First-principles data

When hexagonal Mg3NiPd2Ga3 (P-62m, hexagonal) is calculated with r2SCAN, the hyperbolic bandwidth is 0.00 eV and the mean ε2 over 800–2500 nm (interband only, no Drude term) is 48.
We ran r2SCAN+U on MnAs2O6 (P-31m) and found that its average manganese spin moment with its induced spin polarisation included is 5 Bohr magnetons.
When monoclinic RbH2BrF8 (C2/m, monoclinic) is calculated with r2SCAN, the average net Bader charge per Rb atom is 0.94 e, the average net Bader charge per H atom is 0.75 e, the average net Bader charge per Br atom is 2.42 e and the average net Bader charge per F atom is -0.61 e.
We ran r2SCAN+rVV10 on triclinic C5H8NO8PSr2 (P-1, triclinic) and found that its convex hull distance ΔE_hull is 146 meV atom⁻¹, its cohesive energy (E_coh) is 5.02 eV per atom and its density is 2.61 g/cm³.